DFT results

Crystal	Space group	Case	experiment	Theory	Remark	Result
TaAgK₂S₄	Fddd	hole carriers	-	r²SCAN + spin-orbit coupling	-	maximum PF/τ at 300 K 9.7 ×10¹⁰ W/(m K² s); maximum PF/τ at 600 K 24 ×10¹⁰ W/(m K² s); maximum PF/τ at 900 K 35 ×10¹⁰ W/(m K² s)
MnYbSi₂O₇	C2	-	-	r²SCAN+U	-	electric field gradient Vzz at Mn 5.98 ×10²¹ V/m²; η of the EFG at Mn 0.03; modulus of the manganese nuclear quadrupole coupling e²Qq/h 47.7 MHz; highest-frequency Mn NQR line 14.3 MHz; electric field gradient Vzz at Si 2.60 ×10²¹ V/m²; η of the EFG at Si 0.79
CrAuSrTe₃	P2₁/m	-	-	r²SCAN+rVV10	-	electric field gradient Vzz at Sr 2.32 ×10²¹ V/m²; η of the EFG at Sr 0.01; modulus of the strontium nuclear quadrupole coupling e²Qq/h 17.1 MHz; highest-frequency Sr NQR line 2.85 MHz; electric field gradient Vzz at Cr 0.71 ×10²¹ V/m²; η of the EFG at Cr 0.83
Ga₆GeTe₁₀	C2	-	-	r²SCAN+rVV10	-	Ga–Te nearest-neighbor distance 2.57 Å; Ge–Te nearest-neighbor distance 2.94 Å
scandium(III) telluride	P1̄	-	-	r²SCAN+rVV10 shifted to the HSE06 gap	-	zero-frequency electronic refractive index 3.28; optical permittivity ε_opt 10.7; RI at 589 nm 4.21; optical birefringence (λ → ∞) 0.060; Δn at 589 nm 0.591; optical absorption edge at 1 μm⁻¹ (direct transitions only) 1.39 eV
AgAlS2	P3m1	+1% biaxial strain in the (10-10) plane	-	PET-OMAD-S (machine-learned potential)	-	lowest q = 0 optical phonon frequency ν_opt (minus sign if imaginary) 46.11 cm^-1
CsRbAuP	P21/m	-	-	r²SCAN+rVV10	-	hole effective mass at 19 degrees from the crystallographic c direction 1.1 m₀; b-axis hole mass mh,b 1.3 m₀; mh at 19° to the (100) plane normal 4.0 m₀
KAsO3	P212121	(010) surface, ending in O over O	-	DFT (r2SCAN)	-	surface energy γ 0.42 J m⁻²
BiMgBa₂Sb	Cmc2₁	Sb-on-Bi antisite, in the growth that favours it most	-	r²SCAN+rVV10 with HSE06 band edges	Its formation energy is below zero at every Fermi level, so either the crystal takes up this defect in bulk, or a competing phase that would limit it isn't listed	formation energy in the 0 charge state with the Fermi level at the valence band maximum -0.20 eV
Cs₂N₃I	P4/mbm	-	-	r²SCAN+rVV10 shifted to the HSE06 gap	-	zero-frequency electronic refractive index 1.78; optical permittivity ε_opt 3.18; RI at 589 nm 1.82; optical birefringence (λ → ∞) 0.160; Δn at 589 nm 0.178; Abbe's number 30
Ni₂K₃SbO₆	C2/m	-	-	r²SCAN+U	-	formation energy per atom -1.61 eV per atom
thallium pentasulfide	P2₁2₁2₁	-	-	r²SCAN+rVV10	-	average electron effective mass 1.40 m₀
Ga₄Pd₆Ca	P6̄m2	-	-	DFT (r2SCAN)	-	unscreened Drude plasma energy 3.99 eV; smallest eigenvalue of the unscreened plasma frequency tensor 3.89 eV; Q_LSP (−ε′/ε″) at 633 nm 0.37; percentage of solar radiation absorbed by an opaque slab 38 %; visible transmittance T_vis at a film thickness of 10 nm 29 %; spectral extent of optical hyperbolicity 0.00 eV
Pu₃SrRb₂O₁₂	P1̄	-	-	DFT (r2SCAN)	-	formation energy relative to the convex hull 18 meV atom⁻¹; E_coh 5.21 eV per atom; density 6.48 g/cm^3; E_form (SOC) -2.680 eV per atom
AuCs₂H₅	I4mm	-3% biaxial strain in the (001) plane	-	optB88-vdW	-	hole effective mass (harmonic mean over directions) 1.062 m₀; strain energy 2.570 meV atom⁻¹; ⟨σ∥⟩ (tension positive) -0.637 GPa
Sr2ErRuO6	P21/c	at 600 K	-	DFT (r2SCAN)	-	wavenumber below which vibrational modes carry 50% of the heat current 59 cm^-1; wavenumber below which vibrational modes carry 90% of the heat current 188 cm^-1
Ru2CoAgAl6	Amm2	-	-	DFT-PBEsol	-	atomic volume 13.7 A^3/atom
Ga₂Sc₂Gd₂O	I4/mmm	-	-	DFT (r2SCAN)	-	electric field gradient Vzz at O 2.54 ×10²¹ V/m²; η of the EFG at O 0.00; modulus of the oxygen nuclear quadrupole coupling e²Qq/h 1.57 MHz; highest-frequency O NQR line 0.472 MHz
PbHfO3/Sr0.5Ca0.5Zr0.5Ti0.5O3 on SrZr0.75Ti0.25O3(001)	-	-	-	a dielectric-dependent hybrid + spin-orbit coupling	-	valence band step from Sr₀.₅Ca₀.₅Zr₀.₅Ti₀.₅O₃ to PbHfO₃ 1.071 eV; calculated energy gap of PbHfO₃ 3.499 eV; calculated energy gap of Sr₀.₅Ca₀.₅Zr₀.₅Ti₀.₅O₃ 4.620 eV
STGS	P321	-	density 5.12 g/cm³ (langasite type, single crystal, 298 K)	DFT (r2SCAN)	-	modulus of rigidity (G) 50.7 GPa; Young's modulus 131 GPa; Poisson's coefficient ν 0.29; density 5.11 g/cm^3; inverse volume compressibility 105 GPa; elastic anisotropy (universal index) 0.09
Pb₇SnSe₄Te₄	Pm	-	-	r²SCAN+rVV10	-	atomic volume 31.4 A^3/atom
Ga₃In₄AgBa₂	P4̄m2	-	-	DFT (r2SCAN)	-	unscreened Drude plasma energy 3.87 eV; smallest eigenvalue of the unscreened plasma frequency tensor 2.74 eV; lowest plasmon energy 10.94 eV; Q_LSP (−ε′/ε″) at 633 nm 0.23; percentage of solar radiation absorbed by an opaque slab 39 %; visible transmittance T_vis at a film thickness of 10 nm 20 %
PtTiP	P6̄2m	-	-	DFT (r2SCAN)	-	density 10.4 g/cm^3
La7Rh4Ir	Cm	193Ir Mössbauer spectrum	-	DFT (r2SCAN)	-	Ir Mössbauer isomer shift with respect to iridium metal 3.61 mm/s
Sn₃La₁₀Te₃	P6̄2m	-	-	DFT (r2SCAN)	-	magnetic moment per atom 0.20 Bohr magnetons per atom
KFr₂SbH₂F₄	I4/mmm	-	-	DFT-PBEsol	-	lowest q = 0 optical phonon frequency ν_opt (minus sign if imaginary) -120.1 cm^-1; orientationally averaged electronic relative permittivity εr,∞ 3.353; mean long-wavelength refractive index 1.831; extraordinary minus ordinary refractive index 0.267
Mo₂S₂SeTe	C2/m	nanosheet, 3 layers	-	MACE-MPA-0+D3(BJ) (machine-learned potential)	-	cleaving energy 0.51 J m⁻²
sodium carbide	I4₁/acd	-	-	DFT (r2SCAN)	-	conduction-band effective mass parallel to the ab plane 0.65 m₀; effective mass of electrons along the crystallographic c axis 1.1 m₀
PdBaSi₃	I4mm	-	-	DFT (r2SCAN)	-	electron-phonon coupling strength 0.59; percentage of the electron-phonon coupling constant λ from the three lowest branches 25 %; Tc 3.1 K; Tc^aniso 3.3 K; Tc (McMillan) 3.5 K; Allen-Dynes superconducting critical temperature 3.6 K
MnMo5	Cmmm	-	-	hybrid DFT (HSE06)	not the ground state	atomic volume 15.4 A^3/atom
W₅AlTa₄	P4/mmm	-	-	DFT (r2SCAN)	-	electronic density of states near the Fermi level (within about 0.2 eV) 0.694 states/eV per atom
TcAg₆F₁₂	R3̄	-	-	DFT (r2SCAN)	-	electric field gradient Vzz at Ag 2.61 ×10²¹ V/m²; η of the EFG at Ag 0.04; electric field gradient Vzz at Tc 1.48 ×10²¹ V/m²; η of the EFG at Tc 0.00; modulus of the technetium nuclear quadrupole coupling e²Qq/h 4.61 MHz; highest-frequency Tc NQR line 0.768 MHz